r2SCAN+rVV10 run on IrAuAg2Cl8 (P-1, no. 2) finished: E_hull = 24 meV atom⁻¹, cohesive energy per atom = 2.99 eV/atom, DOS at EF = 0.08 per eV per atom, γ_band = 2.3 mJ/(mol K²), ρ_calc = 5.46 g/cm³, E_form (SOC) = -0.638 eV/atom
r²SCAN run on SrCa3Pd (Pm-3m) finished: E_hull = 30 meV atom⁻¹, cohesive energy per atom = 2.74 eV/atom, DOS at EF = 0.49 per eV per atom, γ_band = 5.75 mJ/(mol K²), ρ_calc = 2.74 g/cm³
r²SCAN run on Zn5Ho (P63/mmc, no. 194) finished: E_hull = 13 meV atom⁻¹, DOS at EF = 0.25 per eV per atom, γ_band = 3.48 mJ/(mol K²), ρ_calc = 8.27 g/cm³
r²SCAN run on Pt4Mg4Y3 (Immm, no. 71) finished: E_hull = 39 meV atom⁻¹, cohesive energy per atom = 4.77 eV/atom, DOS at EF = 0.46 per eV per atom, γ_band = 12.1 mJ/(mol K²), ρ_calc = 8.32 g/cm³, E_form (SOC) = -0.939 eV/atom
r²SCAN run on CaNi6Ga6 (Immm) finished: E_hull = 22 meV atom⁻¹, cohesive energy per atom = 4.04 eV/atom, DOS at EF = 0.51 per eV per atom, γ_band = 15.6 mJ/(mol K²), ρ_calc = 7.72 g/cm³
r²SCAN run on BaAsTeO6 (P312, no. 149) finished: E_hull = 154 meV atom⁻¹, cohesive energy per atom = 4.34 eV/atom, DOS at EF = 0.30 per eV per atom, γ_band = 6.39 mJ/(mol K²), ρ_calc = 5.26 g/cm³, E_form (SOC) = -1.635 eV/atom
r²SCAN run on AgCu3 (R-3m, no. 166) finished: E_hull = 114 meV atom⁻¹, cohesive energy per atom = 3.52 eV/atom, DOS at EF = 0.28 per eV per atom, γ_band = 2.60 mJ/(mol K²), ρ_calc = 9.47 g/cm³
r²SCAN run on SrGa3Ge (I4mm) finished: E_hull = 44 meV atom⁻¹, cohesive energy per atom = 3.25 eV/atom, DOS at EF = 0.23 per eV per atom, γ_band = 2.70 mJ/(mol K²), ρ_calc = 5.70 g/cm³
r2SCAN+rVV10 run on Sn5InTe6 (C2/m, no. 12) finished: E_hull = 16 meV atom⁻¹, cohesive energy per atom = 3.21 eV/atom, DOS at EF = 0.32 per eV per atom, γ_band = 9.1 mJ/(mol K²), ρ_calc = 6.52 g/cm³, E_form (SOC) = -0.282 eV/atom
r²SCAN run on Ga4Rh5V (Cmmm, no. 65) finished: E_hull = 23 meV atom⁻¹, cohesive energy per atom = 4.98 eV/atom, DOS at EF = 0.42 per eV per atom, γ_band = 9.9 mJ/(mol K²), ρ_calc = 10.32 g/cm³
r²SCAN run on Ga3AuY (I-4m2, no. 119) finished: E_hull = 19 meV atom⁻¹, cohesive energy per atom = 3.81 eV/atom, DOS at EF = 0.18 per eV per atom, γ_band = 2.10 mJ/(mol K²), ρ_calc = 8.71 g/cm³, E_form (SOC) = -0.608 eV/atom
r²SCAN run on Ba2Pd4Si3 (Cmce) finished: E_hull = 213 meV atom⁻¹, cohesive energy per atom = 4.39 eV/atom, DOS at EF = 0.45 per eV per atom, γ_band = 9.45 mJ/(mol K²), ρ_calc = 7.18 g/cm³
r²SCAN run on Al3Au4AgY2 (P-4m2, no. 115) finished: E_hull = 87 meV atom⁻¹, cohesive energy per atom = 4.20 eV/atom, DOS at EF = 0.57 per eV per atom, γ_band = 13.3 mJ/(mol K²), ρ_calc = 9.61 g/cm³, E_form (SOC) = -0.669 eV/atom
r2SCAN+rVV10 run on Zn3SrAs3 (P63/m, no. 176) finished: E_hull = 140 meV atom⁻¹, cohesive energy per atom = 2.81 eV/atom, DOS at EF = 0.37 per eV per atom, γ_band = 6.09 mJ/(mol K²), ρ_calc = 4.93 g/cm³
r2SCAN+rVV10 run on WTa2Te6 (C2/m, no. 12) finished: E_hull = 34 meV atom⁻¹, cohesive energy per atom = 4.74 eV/atom, DOS at EF = 0.27 per eV per atom, γ_band = 5.76 mJ/(mol K²), ρ_calc = 8.99 g/cm³, E_form (SOC) = -0.282 eV/atom
r²SCAN run on Ca3Au2 (P4/mbm) finished: E_hull = 14 meV atom⁻¹, cohesive energy per atom = 3.35 eV/atom, DOS at EF = 0.68 per eV per atom, γ_band = 8.00 mJ/(mol K²), ρ_calc = 6.33 g/cm³, E_form (SOC) = -0.741 eV/atom
r²SCAN run on AlMgSr (Imm2, no. 44) finished: E_hull = 50 meV atom⁻¹, cohesive energy per atom = 2.52 eV/atom, DOS at EF = 0.46 per eV per atom, γ_band = 3.24 mJ/(mol K²), ρ_calc = 2.68 g/cm³
r²SCAN run on ZnPt3B (C2/m, no. 12) finished: E_hull = 36 meV atom⁻¹, cohesive energy per atom = 5.33 eV/atom, DOS at EF = 0.29 per eV per atom, γ_band = 3.40 mJ/(mol K²), ρ_calc = 15.53 g/cm³, E_form (SOC) = -0.357 eV/atom
r²SCAN run on Al9Cu4Sc11 (Cmmm, no. 65) finished: E_hull = 2 meV atom⁻¹, cohesive energy per atom = 4.30 eV/atom, DOS at EF = 0.58 per eV per atom, γ_band = 33.1 mJ/(mol K²), ρ_calc = 3.75 g/cm³
r²SCAN run on La2B3C2 (Cmmm) finished: E_hull = 45 meV atom⁻¹, cohesive energy per atom = 6.43 eV/atom, DOS at EF = 0.35 per eV per atom, γ_band = 5.74 mJ/(mol K²), ρ_calc = 5.63 g/cm³
r²SCAN run on MgSc4O (C2/c, no. 15) finished: E_hull = 67 meV atom⁻¹, cohesive energy per atom = 4.48 eV/atom, DOS at EF = 0.88 per eV per atom, γ_band = 12.54 mJ/(mol K²), ρ_calc = 3.06 g/cm³
r²SCAN run on AlIr4Mg3Y16 (R3m, no. 160) finished: E_hull = 0.0 meV atom⁻¹, cohesive energy per atom = 4.78 eV/atom, DOS at EF = 0.84 per eV per atom, γ_band = 47.3 mJ/(mol K²), ρ_calc = 5.88 g/cm³, E_form (SOC) = -0.473 eV/atom
r²SCAN run on Sr2GaAl7 (P-4m2) finished: E_hull = 23 meV atom⁻¹, cohesive energy per atom = 3.44 eV/atom, DOS at EF = 0.22 per eV per atom, γ_band = 5.1 mJ/(mol K²), ρ_calc = 3.26 g/cm³
r²SCAN run on Zn3Ir2Mg2 (C2/m, no. 12) finished: E_hull = 90 meV atom⁻¹, cohesive energy per atom = 3.44 eV/atom, DOS at EF = 0.26 per eV per atom, γ_band = 4.34 mJ/(mol K²), ρ_calc = 9.32 g/cm³, E_form (SOC) = -0.268 eV/atom